DFT results

According to r2SCAN meta-GGA, Mn23Dy6 (Fm-3m) has a shear modulus of 60.0 GPa, a modulus of elasticity in tension of 139 GPa, a negative ratio of transverse to axial strain of 0.16, a theoretical density of 7.23 g cm⁻³, a bulk modulus of 68.4 GPa and a universal anisotropy index A^U of 0.01.

According to r2SCAN meta-GGA, LuBa2O4 (I4/mmm) has a shear modulus of 46.7 GPa, a modulus of elasticity in tension of 121 GPa, a negative ratio of transverse to axial strain of 0.29, a theoretical density of 6.96 g cm⁻³, a bulk modulus of 96.8 GPa and a universal anisotropy index A^U of 0.17.

At the r2SCAN meta-GGA level, sulvanite-type Cu3TaSe4 (P-43m) shows a shear modulus of 24.4 GPa, a modulus of elasticity in tension of 60.2 GPa, a negative ratio of transverse to axial strain of 0.23, a theoretical density of 6.27 g cm⁻³, a bulk modulus of 37.7 GPa and a universal anisotropy index A^U of 0.24.

At the r2SCAN meta-GGA level, ZnRuCa (Imma) shows a shear modulus of 45.6 GPa, a modulus of elasticity in tension of 119 GPa, a negative ratio of transverse to axial strain of 0.30, a theoretical density of 6.36 g cm⁻³, a bulk modulus of 99.1 GPa and a universal anisotropy index A^U of 0.52.

According to r2SCAN+U, CrNa2RbO4 (I-42m) has a shear modulus of 21 GPa and a modulus of elasticity in tension of 56 GPa.

According to r2SCAN meta-GGA, Al2Ga2Yb (I4/mmm) has a shear modulus of 41.6 GPa, a modulus of elasticity in tension of 104 GPa, a negative ratio of transverse to axial strain of 0.25, a theoretical density of 6.39 g cm⁻³, a bulk modulus of 69.9 GPa and a universal anisotropy index A^U of 0.07.

At the r2SCAN meta-GGA level, WTiMgBa3O9 (P63mc) shows a shear modulus of 64.6 GPa, a modulus of elasticity in tension of 164 GPa, a negative ratio of transverse to axial strain of 0.27, a theoretical density of 6.53 g cm⁻³, a bulk modulus of 120 GPa and a universal anisotropy index A^U of 0.23.

According to r2SCAN meta-GGA, In3Ir2Hf3 (P-62m) has a shear modulus of 64.7 GPa, a modulus of elasticity in tension of 169 GPa, a negative ratio of transverse to axial strain of 0.30, a theoretical density of 13.3 g cm⁻³, a bulk modulus of 143 GPa and a universal anisotropy index A^U of 0.39.

At the r2SCAN meta-GGA level, Ti3B4 (Immm) shows a shear modulus of 226 GPa and a modulus of elasticity in tension of 513 GPa.

According to r2SCAN meta-GGA, Sn2Pd9Ta (P4/mmm) has a shear modulus of 71 GPa and a modulus of elasticity in tension of 188 GPa.

According to r2SCAN meta-GGA, Ag2LaBa (P4/mmm) has a shear modulus of 13.8 GPa, a modulus of elasticity in tension of 36.6 GPa, a negative ratio of transverse to axial strain of 0.33, a theoretical density of 6.62 g cm⁻³, a bulk modulus of 35.7 GPa and a universal anisotropy index A^U of 0.22.

At the r2SCAN meta-GGA level, GaMnCo2 (P4/mmm) shows a shear modulus of 94.3 GPa, a modulus of elasticity in tension of 242 GPa, a negative ratio of transverse to axial strain of 0.28, a theoretical density of 8.75 g cm⁻³, a bulk modulus of 185 GPa and a universal anisotropy index A^U of 1.3.

At the r2SCAN meta-GGA level, W3Ta (Cm) shows a shear modulus of 129 GPa, a modulus of elasticity in tension of 338 GPa, a negative ratio of transverse to axial strain of 0.31, a theoretical density of 18.6 g cm⁻³, a bulk modulus of 290 GPa and a universal anisotropy index A^U of 0.07.

At the r2SCAN meta-GGA level, YMg3Cu8 (R3m) shows a shear modulus of 37.4 GPa, a modulus of elasticity in tension of 99.9 GPa, a negative ratio of transverse to axial strain of 0.34, a theoretical density of 6.30 g cm⁻³, a bulk modulus of 102 GPa and a universal anisotropy index A^U of 0.46.

According to r2SCAN meta-GGA, ScZr2Zn2 (Cmcm) has a shear modulus of 41.0 GPa, a modulus of elasticity in tension of 108 GPa, a negative ratio of transverse to axial strain of 0.31, a theoretical density of 6.12 g cm⁻³, a bulk modulus of 94.6 GPa and a universal anisotropy index A^U of 0.99.

According to r2SCAN+rVV10, ZrMn3Rb4O2F10 (P4/mmm) has a shear modulus of 45 GPa and a modulus of elasticity in tension of 116 GPa.

At the r2SCAN meta-GGA level, LaAg2Zn3 (P6/mmm) shows a shear modulus of 37.0 GPa, a modulus of elasticity in tension of 96.9 GPa, a negative ratio of transverse to axial strain of 0.31, a theoretical density of 7.95 g cm⁻³, a bulk modulus of 84.6 GPa and a universal anisotropy index A^U of 0.04.

According to r2SCAN meta-GGA, AlSr2Ge2 (C2/m) has a shear modulus of 25.0 GPa, a modulus of elasticity in tension of 62.3 GPa, a negative ratio of transverse to axial strain of 0.24, a theoretical density of 4.25 g cm⁻³, a bulk modulus of 38.7 GPa and a universal anisotropy index A^U of 1.6.

According to r2SCAN+rVV10, Hg2GeSe4 (I-4) has a shear modulus of 18.1 GPa, a modulus of elasticity in tension of 47.0 GPa, a negative ratio of transverse to axial strain of 0.30, a theoretical density of 7.10 g cm⁻³, a bulk modulus of 37.9 GPa and a universal anisotropy index A^U of 1.2. In experiments on Hg2GeSe4 (I-4), the density is 7.231 g/cm³ (low-temperature tetragonal, calculated from lattice parameters, X-ray).

According to r2SCAN+U, CrErTeO6 (P-31c) has a shear modulus of 85.7 GPa, a modulus of elasticity in tension of 220 GPa, a negative ratio of transverse to axial strain of 0.28, a theoretical density of 6.78 g cm⁻³, a bulk modulus of 165 GPa and a universal anisotropy index A^U of 0.44.

According to r2SCAN meta-GGA, TiLiO2 (I41/amd) has a shear modulus of 126 GPa and a modulus of elasticity in tension of 304 GPa.

According to r2SCAN+rVV10, TiMn2S6 (P-3m1) has a shear modulus of 27.8 GPa, a modulus of elasticity in tension of 67.7 GPa, a negative ratio of transverse to axial strain of 0.22, a theoretical density of 3.47 g cm⁻³, a bulk modulus of 29.7 GPa and a universal anisotropy index A^U of 4.8.

At the r2SCAN+rVV10 level, AuEuSb (P63/mmc) shows a shear modulus of 31.5 GPa, a modulus of elasticity in tension of 80.4 GPa, a negative ratio of transverse to axial strain of 0.28, a theoretical density of 9.93 g cm⁻³, a bulk modulus of 53.5 GPa and a universal anisotropy index A^U of 0.53.

According to r2SCAN meta-GGA, MnB3 (P-6m2) has a shear modulus of 232 GPa and a modulus of elasticity in tension of 526 GPa.